Crystal  Symmetry  Method  Cell volume V [Å³]  Number of formula units Z
TiSi$_5$O$_{12}$  P2  r2SCAN  242.6  1